- BaHfAl [Pnma]: r²SCAN volume of the unit cell 362.4 Å³, number of atoms in the cell 12
- cubic BaSnO3 [Pm-3m]: PET-OMAD-S+D3(BJ) (machine-learned potential) volume of the conventional unit cell 68.87 Å³, number of formula units Z 1, volume per atom 13.77 Å³
- TaNb₂WO₈ [Cmm2]: GGA-PBEsol unit cell volume 276.4 Å³, number of atoms in the cell 24
- Tl₉Te₇ [I4/m]: r2SCAN+rVV10 volume of the unit cell 1024 Å³, number of atoms in the cell 32
- Ti₃SiN [Cmcm]: r²SCAN cell volume V (20 atoms) 260.2 Å³
- Hg₃AsS₄Br [P6₃mc]: r2SCANh cell volume V 468.2 Å³, number of formula units Z 2
- Hf2TiMoN4 [R3m]: GGA-PBE unit cell volume (hexagonal axes) 258.8 Å³, number of atoms in the cell 24, volume per atom 10.79 Å³
- CsGaSnTe₃ [Cmcm]: r2SCAN+rVV10 unit cell volume 880.8 Å³, number of formula units Z 4, volume per atom 36.70 Å³
- Sc₃Cu₃SiGe₂ [P6̄2m]: GGA-PBEsol volume of the conventional unit cell 139.1 Å³, number of atoms in the cell 9, volume per atom 15.46 Å³
- AlB2-type titanium diboride: HSE volume of the conventional unit cell (Z = 1) 25.14 Å³
- MgBeF₄ [I4̄]: HSE unit cell volume (12 atoms) 240.0 Å³
- Rb₂BaPtO₄ [I4̄m2]: GGA-PBEsol volume of the conventional unit cell 291.0 Å³, number of atoms in the cell 16